DFT results

With r2SCAN, we obtain for barium hexahydroxocuprate(II) (space group P21/c) a CBM effective mass of 28.00 m₀.